Simulation summary

* AgCu4In in #216: SevenNet-0 (machine-learned potential) frequency of the lowest Γ-point optical mode (negative values denote imaginary frequencies) 64.52 cm-1